DFT (r2SCAN) gives TiGaGe (Cmcm) a 400–700 nm absorption cross section per volume of a sphere in water in the small-particle limit of 9.8 μm²/μm³ and a 700–1350 nm absorption cross section per volume of a sphere in water in the small-particle limit of 5.0 μm²/μm³. r2SCAN+U gives Ba2MnNbO6 (I4/mmm) (at 300 K) a phonon thermal conductivity of 6.6 W m-1 K-1, an isotopically pure lattice thermal conductivity of 6.6 W m-1 K-1, a lattice thermal conductivity at a crystallite size of 100 nm of 4.7 W m-1 K-1, a thermal diffusivity of the lattice of 2.6 mm²/s, a volumetric heat capacity at constant volume of 2.52 MJ/(m³ K) and a heat-capacity-weighted anharmonic phonon linewidth as a percentage of frequency of 2.0.